Al₃Ru₄Zr (space group P4/mmm) by r2SCAN -> superconducting temperature at other mu star (0.10) 0.30 K, superconducting temperature at other mu star (0.16) 0.00 K
cubic Laves phase Mo₂Hf by PBEsol with spin–orbit coupling -> superconducting temperature at other mu star (0.10) 0.00 K, superconducting temperature at other mu star (0.16) 0.00 K
Al₃PtCa₃Ge₂ (space group P6̄2m) by PBEsol with spin–orbit coupling -> superconducting temperature at other mu star (0.10) 0.00 K, superconducting temperature at other mu star (0.16) 0.00 K
SnGaNb₄C₂ (space group P6̄m2) by r2SCAN -> superconducting temperature at other mu star (0.10) 5.4 K, superconducting temperature at other mu star (0.16) 2.3 K
RhThSi₃ (space group I4mm) by r2SCAN -> superconducting temperature at other mu star (0.10) 1.3 K, superconducting temperature at other mu star (0.16) 0.26 K
Ti₄ZrN₆ (space group Cmcm) by PBEsol -> superconducting temperature at other mu star (0.10) 17 K, superconducting temperature at other mu star (0.16) 9.7 K
Zn₁₂Sc (space group I4/mmm) by r2SCAN -> superconducting temperature at other mu star (0.10) 0.00 K, superconducting temperature at other mu star (0.16) 0.00 K
HfMoP (space group P-62m) by PBEsol with spin–orbit coupling -> superconducting temperature at other mu star (0.10) 0.00 K, superconducting temperature at other mu star (0.16) 0.00 K